{"compound": "monoclinic aluminum niobate", "system": "Si on the Al site (SiAl)", "method": "r²SCAN, against HSE06's band edges", "defect's donor level, below the conduction-band bottom [eV]": 0.68, "defect's deepest level, from the nearer band edge [eV]": 0.68}
{"compound": "Cu2HgSiSe4", "space_group": "No. 121", "system": "interstitial H (H_i)", "method": "r²SCAN, against HSE06's band edges", "defect's donor level, below the conduction-band bottom [eV]": 0.09, "defect's acceptor level, above the valence-band top [eV]": 0.84, "defect's deepest level, from the nearer band edge [eV]": 0.09, "formation energy of interstitial H⁺ at the valence-band top [eV]": 1.01}
{"compound": "ordered In0.5Al0.5P", "space_group": "No. 115", "system": "vanadium on the In site", "method": "r²SCAN, against HSE06's band edges", "defect's donor level, below the conduction-band bottom [eV]": 1.96, "defect's acceptor level, above the valence-band top [eV]": 1.79, "defect's deepest level, from the nearer band edge [eV]": 0.48, "peak of the defect's emission [eV]": 1.66, "defect's classical barrier to capture [eV]": 5.19}
{"compound": "Ga36AsN35", "space_group": "No. 156", "system": "interstitial H (H_i)", "method": "r²SCAN, against HSE06's band edges", "defect's donor level, below the conduction-band bottom [eV]": 0.53, "defect's acceptor level, above the valence-band top [eV]": 1.96, "defect's deepest level, from the nearer band edge [eV]": 0.53, "formation energy of interstitial H⁺ at the valence-band top [eV]": 0.57}
{"compound": "ordered Hg0.25Zn0.75S", "space_group": "No. 31", "system": "Na on the Zn site (NaZn)", "method": "r²SCAN, against HSE06's band edges", "defect's donor level, below the conduction-band bottom [eV]": 1.97, "defect's acceptor level, above the valence-band top [eV]": 0.45, "defect's deepest level, from the nearer band edge [eV]": 0.45}
{"compound": "C", "space_group": "Fd-3m", "system": "Al on C's site", "method": "r²SCAN, against HSE06's band edges", "defect's donor level, below the conduction-band bottom [eV]": 4.85, "defect's acceptor level, above the valence-band top [eV]": 1.24, "defect's deepest level, from the nearer band edge [eV]": 1.24}
{"compound": "In8SbAs7", "space_group": "F-43m", "system": "interstitial As", "method": "a hydrogen-like model (on r²SCAN+rVV10's band mass)", "remark": "a hydrogen-like estimate", "defect's donor level, below the conduction-band bottom [eV]": 0.00}
{"compound": "CaMg3O4 (calcium magnesium oxide)", "space_group": "No. 166", "system": "interstitial Cu (Cu_i)", "method": "a hydrogen-like model (on r²SCAN's band mass)", "remark": "a hydrogen-like estimate", "defect's donor level, below the conduction-band bottom [eV]": 0.04}
{"compound": "Hg2SnSiP4", "space_group": "I-4", "system": "interstitial H", "method": "a hydrogen-like model (on r²SCAN's band mass)", "remark": "a hydrogen-like estimate", "defect's donor level, below the conduction-band bottom [eV]": 0.00, "defect's deepest level, from the nearer band edge [eV]": 0.00}
{"compound": "cubic perovskite STO", "system": "Fe on the Ti site (FeTi)", "method": "r²SCAN, against HSE06's band edges", "defect's donor level, below the conduction-band bottom [eV]": 1.89}
{"compound": "orthorhombic lanthanum yttrium oxide", "space_group": "No. 62", "system": "O self-interstitial (O_i)", "method": "r²SCAN, against HSE06's band edges", "defect's donor level, below the conduction-band bottom [eV]": 6.00, "defect's acceptor level, above the valence-band top [eV]": 2.18, "defect's deepest level, from the nearer band edge [eV]": 2.18}
{"compound": "BeAl6As4Se4", "space_group": "F-43m", "system": "Be on Al's site", "method": "r²SCAN+rVV10, against HSE06's band edges", "defect's donor level, below the conduction-band bottom [eV]": 2.17, "defect's acceptor level, above the valence-band top [eV]": 0.26, "defect's deepest level, from the nearer band edge [eV]": 0.26}
{"compound": "Cu2CdSnSe2S2", "space_group": "C2", "system": "interstitial Na", "method": "a hydrogen-like model (on r²SCAN's band mass)", "remark": "a hydrogen-like estimate", "defect's donor level, below the conduction-band bottom [eV]": 0.01, "defect's deepest level, from the nearer band edge [eV]": 0.01}
{"compound": "Cu2HgIn2S5 (copper mercury indium sulfide)", "space_group": "No. 8", "system": "Ir on the Hg site (IrHg)", "method": "r²SCAN, against HSE06's band edges", "defect's donor level, below the conduction-band bottom [eV]": 0.14, "defect's deepest level, from the nearer band edge [eV]": 0.24, "peak of the defect's emission [eV]": 0.37, "defect's classical barrier to capture [eV]": 0.25}
{"compound": "calcium zinc oxysulfide", "space_group": "No. 186", "system": "Sn on the Ca site (SnCa)", "method": "r²SCAN, against HSE06's band edges", "defect's donor level, below the conduction-band bottom [eV]": 2.30, "defect's deepest level, from the nearer band edge [eV]": 1.74, "peak of the defect's emission [eV]": 1.58, "defect's classical barrier to capture [eV]": 0.86}
{"compound": "wurtzite indium phosphide", "space_group": "No. 186", "system": "interstitial S (S_i)", "method": "r²SCAN+rVV10, against HSE06's band edges", "defect's donor level, below the conduction-band bottom [eV]": 1.36, "defect's deepest level, from the nearer band edge [eV]": 0.12}